Simulation summary

crystal  symmetry  system  functional  result
RbCl3  Pnma  -  r2SCAN+rVV10  B/G ratio 2.67; speed of longitudinal sound waves 2.91 km s⁻¹; transverse acoustic velocity 1.45 km s⁻¹; v_m 1.63 km s⁻¹; Debye temperature (Θ_D) 158 K; theoretical minimum κ_L 0.34 W/m-K
LaMg6Ag2  P4/mmm  -  r2SCAN  partial DOS of La 5d states at E_F per eV and La atom 1.38; partial DOS of La 4f states at E_F per eV and La atom 0.11; partial DOS of Ag 4d states at E_F per eV and Ag atom 0.048
monolayer WSe2 on PtTe2  -  -  r2SCAN+rVV10  work of adhesion W_adh for rigid separation 0.282 J/m2; interfacial separation d_int 3.55 Å; WF of the contact 4.41 eV; E_vac(with sheet) − E_vac(without sheet) -0.0440 eV
AlZnLa3S7  P63  zinc vacancy defect (Vac_Zn), growth conditions most conducive to defect formation  r2SCAN with HSE06 band edges  defect formation energy of the +2 charge state for E_F at the valence band edge -0.51 eV; defect formation energy of the +1 charge state for E_F at the valence band edge 0.26 eV; defect formation energy of the 0 charge state for E_F at the valence band edge 1.09 eV; defect formation energy of the -2 charge state for E_F at the valence band edge 3.15 eV
VTaN  P-3m1  -  PBEsol  atomic volume 11.8 Å^3/atom
PtRhFe  Cmcm  -  r2SCAN  mean atoms-in-molecules (AIM) charge on Fe 0.79 e; mean atoms-in-molecules (AIM) charge on Rh -0.32 e; mean atoms-in-molecules (AIM) charge on Pt -0.47 e
V10BaO15  Cmce  -  r2SCAN+U  D_calc 5.24 g cm⁻³; energy relative to competing phases -23 meV per atom
LiAmTi2O6  Pmc21  -  r2SCAN  mean Bader basin volume V_Bader of Li 3.5 Å^3; mean Bader basin volume V_Bader of Am 15.9 Å^3; mean Bader basin volume V_Bader of Ti 7.0 Å^3; mean Bader basin volume V_Bader of O 13.0 Å^3
PtSiSb  Pbca  -  HSE06+SOC  Seebeck coefficient at zero doping and 300 K with 1/τ(E) ∝ DOS(E) 396 uV/K; Seebeck coefficient at zero doping and 600 K with 1/τ(E) ∝ DOS(E) 71 uV/K; Seebeck coefficient at zero doping and 900 K with 1/τ(E) ∝ DOS(E) -7 uV/K
Al2BeS4  I-42m  -  strained cells' levels (r2SCAN, without spin-orbit coupling)  valence-band deformation potential 1.5 eV
CoSi  P21/c  -  r2SCAN  ρλ product along the least favorable axis 141 ×10⁻¹⁶ Ω m²
TiV2Ga2  P4/mbm  -  r2SCAN  partial DOS of Ti 3d states at E_F per eV and Ti atom 0.76; partial DOS of V 3d states at E_F per eV and V atom 0.69; partial DOS of Ga 4s states at E_F per eV and Ga atom 0.009; partial DOS of Ga 4p states at E_F per eV and Ga atom 0.095